Simulation summary

crystal  symmetry  system  functional  directionally averaged tensile surface stress [N/m]
TlIn3S5(001) surface  C2/m  outermost layer a half-occupied layer of In, subsurface S  r2SCAN meta-GGA  -0.6
Gd3CuSiS7(10-10) surface  P6_3  outermost layer S, subsurface S and Gd  r2SCAN meta-GGA  0.9
Tb3Ru2Ge3(100) surface  Cmcm  outermost layer Tb3Ru2Ge3, subsurface Tb3Ru2Ge3  r2SCAN meta-GGA  2.3
Hf4C3N(01-18) surface  R-3m  outermost layer Hf4C3N, subsurface Hf4C3N  r2SCAN meta-GGA  3.0